1. NaMnCrF6 in P321, no. 150: r²SCAN+U isochoric heat capacity C_V at T = 50 K 33.3 J/(mol K), isochoric heat capacity C_V at T = 100 K 90.0 J/(mol K), isochoric heat capacity C_V at T = 200 K 158.4 J/(mol K), isochoric heat capacity C_V at T = 298 K 188.1 J/(mol K), isochoric heat capacity C_V at T = 600 K 214.2 J/(mol K), isochoric heat capacity C_V at T = 1000 K 220.5 J/(mol K)
2. PdCoIn4 in P4/mmm, no. 123: PBEsol+DMFT γ_el 11.370 mJ/(mol K²)
3. CdHgO2 in R-3m, no. 166: PBEsol lowest Γ-point phonon frequency excluding acoustic modes (imaginary reported as negative) 84.57 cm-1, mean linear thermal expansivity at 300 K 7.854 ppm/°C, linear thermal expansion coefficient perpendicular to the c axis at 300 K 9.686 ppm/°C, α_c at 300 K 4.190 ppm/°C, mode-averaged Grüneisen parameter at T = 300 K 0.850, C_p(300 K) 85.68 J/(mol K)
4. MnAl12 in Im-3, no. 204, at 20 GPa: PBEsol+DMFT γ_el 6.21 mJ/(mol K²)
5. MoSbBi in C2/m, no. 12: PBEsol+DMFT γ_el 4.038 mJ/(mol K²)
6. copper nitrate (Cu(NO3)2) in Pmn2_1, no. 31: r2SCAN isochoric heat capacity C_V at T = 50 K 37.8 J/(mol K), isochoric heat capacity C_V at T = 100 K 75.6 J/(mol K), isochoric heat capacity C_V at T = 200 K 113.4 J/(mol K), isochoric heat capacity C_V at T = 298 K 137.7 J/(mol K), isochoric heat capacity C_V at T = 600 K 184.5 J/(mol K), isochoric heat capacity C_V at T = 1000 K 206.1 J/(mol K)
7. AuGa3O6 in P2/m, no. 10: PET-MAD, harmonic, at constant volume, on a structure that the potential relaxed and DFT didn't harmonic phonon heat capacity at 298 K calculated with a machine-learned potential 186 J/(mol K)
8. V4MoS8 in P6_3/mmc, no. 194: r2SCAN isochoric heat capacity C_V at T = 50 K 29 J/(mol K), isochoric heat capacity C_V at T = 100 K 113 J/(mol K), isochoric heat capacity C_V at T = 200 K 230 J/(mol K), isochoric heat capacity C_V at T = 298 K 276 J/(mol K), isochoric heat capacity C_V at T = 600 K 311 J/(mol K), isochoric heat capacity C_V at T = 1000 K 320 J/(mol K)
9. Ca4SiN4 in P2_1/c, no. 14: r2SCAN phonon entropy at 50 K 7.2 J/(mol K), phonon entropy at 100 K 35.1 J/(mol K), phonon entropy at 200 K 106.2 J/(mol K), phonon entropy at 298 K 168.3 J/(mol K), phonon entropy at 600 K 303.3 J/(mol K), phonon entropy at 1000 K 412.2 J/(mol K)
10. Sr2Ti2As2OF2 in I4/mmm, no. 139, (100) surface, 6.0 Å film: PBEsol+DMFT γ_el 20.799 mJ/(mol K²)
11. Ca2FeSbO6 in P2_1/c, no. 14: r²SCAN+U phonon entropy at 50 K 7 J/(mol K), phonon entropy at 100 K 38 J/(mol K), phonon entropy at 200 K 118 J/(mol K), phonon entropy at 298 K 188 J/(mol K), phonon entropy at 600 K 340 J/(mol K), phonon entropy at 1000 K 462 J/(mol K)
12. CrGa in P4/nmm: PBEsol+DMFT γ_el 2.956 mJ/(mol K²)
13. VSnS3Se in Ima2, -1% biaxial strain in the (001) plane: PBEsol+DMFT γ_el 23.382 mJ/(mol K²)
14. Mo2NiPd8 in C2/m, no. 12: r2SCAN energy above hull (E_hull) 54 meV atom⁻¹, cohesive energy per atom 4.46 eV per atom, density of states at the Fermi level 0.81 per eV per atom, γ_bare 21.0 mJ/(mol K²), D_calc 11.36 g cm⁻³
15. Mo8Ru in I4/mmm, no. 139: r2SCAN energy above hull (E_hull) 82 meV atom⁻¹, cohesive energy per atom 5.63 eV per atom, density of states at the Fermi level 0.82 per eV per atom, γ_bare 17.46 mJ/(mol K²), D_calc 10.38 g cm⁻³
16. Mg2NiAl in P6_3/mmc, no. 194: PBEsol+DMFT γ_el 3.468 mJ/(mol K²)
17. Ge2RuNbO6 in R3, no. 146: PBEsol+DMFT γ_el 13.34 mJ/(mol K²)
18. Y2CoAl4Ge2, film with its surfaces parallel to the (001) planes, about 10 Å thick (on the ordered crystal's own axes), with Sc for the outermost Y: PBEsol+DMFT γ_el 17.442 mJ/(mol K²)
19. La3FeSn in P4mm, no. 99: r2SCAN energy above hull (E_hull) 95 meV atom⁻¹, cohesive energy per atom 4.29 eV per atom, density of states at the Fermi level 0.49 per eV per atom, γ_bare 5.75 mJ/(mol K²), D_calc 6.79 g cm⁻³, DFT+SOC formation energy -0.349 eV per atom
20. MgZn3S4 in P-43m, no. 215: r2SCAN isochoric heat capacity C_V at T = 50 K 43.2 J/(mol K), isochoric heat capacity C_V at T = 100 K 97.6 J/(mol K), isochoric heat capacity C_V at T = 200 K 157.6 J/(mol K), isochoric heat capacity C_V at T = 298 K 178.4 J/(mol K), isochoric heat capacity C_V at T = 600 K 193.6 J/(mol K), isochoric heat capacity C_V at T = 1000 K 197.6 J/(mol K)
21. half-Heusler LuNiSb in F-43m: PET-OMAD-S (machine-learned potential) lowest Γ-point phonon frequency excluding acoustic modes (imaginary reported as negative) 156.0 cm-1, mean linear thermal expansivity at 300 K 11.22 ppm/°C, mode-averaged Grüneisen parameter at T = 300 K 1.738, C_p(300 K) 73.17 J/(mol K), standard entropy at 298.15 K 112.32 J/(mol K)
22. TiSTe in R-3m, no. 166: PBEsol+DMFT γ_el 3.171 mJ/(mol K²)
23. Ti2VC3 in I4/mmm, (100) surface, 7.5 Å film: PBEsol+DMFT γ_el 5.388 mJ/(mol K²)
24. Zn-substituted Cu6Sn5 (2 of 12 Cu sites): r2SCAN relative formation volume ΔV_f/V_elements -4.74 %, Δ_fH -0.0251 eV/atom, formation energy relative to competing phases 0.0345 eV/atom
25. HfPd4Al3 in R-3m, no. 166: r2SCAN energy above hull (E_hull) 57 meV atom⁻¹, cohesive energy per atom 5.02 eV per atom, density of states at the Fermi level 0.45 per eV per atom, γ_bare 8.48 mJ/(mol K²), D_calc 9.30 g cm⁻³, DFT+SOC formation energy -0.823 eV per atom
26. KBaBiPoO6 in P2_1/m, no. 11: r2SCAN energy above hull (E_hull) 6 meV atom⁻¹, cohesive energy per atom 4.08 eV per atom, density of states at the Fermi level 0.10 per eV per atom, γ_bare 2.4 mJ/(mol K²), D_calc 7.11 g cm⁻³, DFT+SOC formation energy -1.515 eV per atom
27. Rh3Bi12Cl2 in Fddd, no. 70: r²SCAN+rVV10 energy above hull (E_hull) 0.0 meV atom⁻¹, cohesive energy per atom 3.31 eV per atom, density of states at the Fermi level 0.08 per eV per atom, γ_bare 3.4 mJ/(mol K²), D_calc 10.06 g cm⁻³, DFT+SOC formation energy -0.281 eV per atom
28. Hf4Zr in R-3m, no. 166: r2SCAN energy above hull (E_hull) 94 meV atom⁻¹, cohesive energy per atom 6.14 eV per atom, density of states at the Fermi level 1.41 per eV per atom, γ_bare 16.60 mJ/(mol K²), D_calc 11.83 g cm⁻³, DFT+SOC formation energy 0.083 eV per atom
29. aluminum arsenate (AlAsO4) in Cmmm, no. 65: r2SCAN phonon entropy at 50 K 1.2 J/(mol K), phonon entropy at 100 K 8.4 J/(mol K), phonon entropy at 200 K 37.2 J/(mol K), phonon entropy at 298 K 69.6 J/(mol K), phonon entropy at 600 K 150.6 J/(mol K), phonon entropy at 1000 K 220.8 J/(mol K)
30. Zr6ZnBi in Pm-3: r2SCAN energy above hull (E_hull) 92 meV atom⁻¹, cohesive energy per atom 4.92 eV per atom, density of states at the Fermi level 0.94 per eV per atom, γ_bare 17.68 mJ/(mol K²), D_calc 7.76 g cm⁻³, DFT+SOC formation energy -0.166 eV per atom
31. A15 tungsten (W): r2SCAN specific heat capacity at 300 K 0.131 kJ/(kg K), electronic specific heat C_el 0.2 J/(mol K)
32. Hf3Pd12Cu in P4/mmm: r2SCAN energy above hull (E_hull) 9 meV atom⁻¹, cohesive energy per atom 5.20 eV per atom, density of states at the Fermi level 0.39 per eV per atom, γ_bare 14.7 mJ/(mol K²), D_calc 12.62 g cm⁻³, DFT+SOC formation energy -0.688 eV per atom